Simulation summary

crystal & symmetry & case & method & remark & result & lab value \\
\hline
magnesium hydride & Cmce & - & rev-vdW-DF2 & - & formation energy -0.17 eV/atom & MgH2 (rutile-type, P42/mnm): formation enthalpy -75 kJ/mol (from dissociation enthalpy, standard pressure) \\
La₇Pd₃ & P6₃mc & - & DFT-r2SCAN & without LO-TO splitting & highest zone-center phonon 125 cm-1 & - \\
ScCrS₃ & R-3 & at T = 600 K & DFT-r2SCAN & - & lattice thermal conductivity within one 100 nm grain (a) 3.1 W/(m K); lattice thermal conductivity within one 100 nm grain (b) 3.1 W/(m K); lattice thermal conductivity within one 100 nm grain (c) 3.8 W/(m K) & - \\
Ta2Nb2Ru & I4/mmm & 99Ru Mössbauer spectrum & DFT-r2SCAN & - & isomer shift against Ru metal (Ru) -0.05 mm/s; quadrupole coupling (Ru) -0.64 mm/s; field gradient Vzz (Ru) -8.31 ×10²¹ V/m²; field gradient's asymmetry (Ru) 0.00 & - \\
AgPN₂ & I-42d & electrons & r2SCAN+SOC & - & highest power factor over relaxation time (300 K) 2.8 ×10¹⁰ W/(m K² s); highest power factor over relaxation time (600 K) 7.8 ×10¹⁰ W/(m K² s); highest power factor over relaxation time (900 K) 14 ×10¹⁰ W/(m K² s) & - \\
Sr₃Pd₂Sn₇ & Cmmm & - & DFT-r2SCAN & - & interband ε2 (0.5 eV) 72; interband ε2 (0.75 eV) 38; interband ε2 (1 eV) 31; interband ε2 (1.25 eV) 27; interband ε2 (1.5 eV) 21; interband ε2 (2 eV) 14 & - \\
tetragonal LiErO₂ & - & electrons & DFT-HSE06 & - & Seebeck coefficient at 900 K (doping 1e+18 per cm³) -539 μV/K; Seebeck coefficient at 900 K (doping 1e+19 per cm³) -342 μV/K; Seebeck coefficient at 900 K (doping 1e+20 per cm³) -160 μV/K & - \\
C15H9BrClF4IO3 & P-1 & - & r2SCAN+rVV10 & - & energy above hull 309 meV/atom; cohesive energy 4.90 eV/atom; density 2.22 g/cm³; formation energy with spin-orbit coupling -0.396 eV/atom & - \\
Mn₂PdCuSb₂ & R3m & - & DFT-r2SCAN & - & electrons per atom (filled shells, Sb 5s) 1.7; band centre from the Fermi level (filled shells, Sb 5s) -10.04 eV; electrons per atom (filled shells, Sb 5p) 4.0; band centre from the Fermi level (filled shells, Sb 5p) -3.66 eV & - \\
CdIn₂GeN₄ & I-42m & - & DFT-HSE06 & - & calculated smallest direct gap 1.234 eV; hole mass (harmonic mean over directions) 0.301 m_e & - \\
HgZnSeTe & Pmn21 & - & r2SCAN+SOC & - & formation energy -0.46 eV/atom & - \\
LaPtIn₂ & Cmcm & - & DFT-r2SCAN & - & interband ε2 (0.5 eV) 35; interband ε2 (0.75 eV) 32; interband ε2 (1 eV) 26; interband ε2 (1.25 eV) 27; interband ε2 (1.5 eV) 26; interband ε2 (2 eV) 24 & - \\
RhTaO₄ & P2/c & - & DFT-r2SCAN & - & electron density of states mass 0.90 m_e; effective density of conduction states at 300 K 2.1e+19 per cm³; distance to the next conduction band 0.15 eV; hole mass 1.7 m_e; hole density of states mass 2.5 m_e; effective density of valence states at 300 K 1e+20 per cm³ & - \\
SiS & Cmc21 & sheet, 2 layers & HSE06+D3 & - & cleavage energy 0.18 J/m2 & - \\
Sr₂Ta₂O₇(010) [Cmcm] on a MnF₂(100) [P4₂/mnm] substrate & - & - & r2SCAN+rVV10 & - & work of separation 0.641 J/m²; shortest distance across 2.19 Å; interface dipole -1.80 eV & - \\
CrNi2Al & Pm-3m & - & PBEsol+DMFT & not the ground state & largest lasting moment of a d shell in the paramagnet 3.232 μB; largest instantaneous moment of a d shell 3.535 μB & - \\